{"compound": "Ti₀.₆Sc₀.₄O₁.₈–single-layer WS₂ interface", "method": "r²SCAN", "remark": "a learned potential made the glass; this method failed its lab check", "insulator mass density ρ [g cm⁻³]": 3.397, "high-frequency dielectric constant of the insulator": 4.338}
{"compound": "P₀.₈Ga₀.₂O₂.₃–GaN interface", "method": "r²SCAN", "remark": "a learned potential made the glass", "insulator mass density ρ [g cm⁻³]": 2.34, "high-frequency dielectric constant of the insulator": 2.12}